Computed values

compound & space group & system & theory & result \\
\hline
uranium ruthenium boride (URuB$_{4}$) & Cmmm & 99Ru nuclear gamma resonance (NGR) spectrum & r²SCAN & Ru isomer shift relative to Ru metal -0.19 mm/s; electric quadrupole interaction parameter eQV_zz for ruthenium 0.17 mm/s; principal component of the electric field gradient at the ruthenium site 2.18 ×10²¹ V/m²; Ru quadrupolar asymmetry parameter η$_{Q}$ 0.62 \\
Ru$_{2}$WGa intermetallic & Fm-3m & 99Ru nuclear gamma resonance (NGR) spectrum & r²SCAN & Ru isomer shift relative to Ru metal -0.37 mm/s; electric quadrupole interaction parameter eQV_zz for ruthenium 0.00 mm/s \\